LiMn₂Fe₄S₈ (space group P4̄2m) by DFT-r2SCAN => cell volume V 306.6 Å³, number of formula units Z 1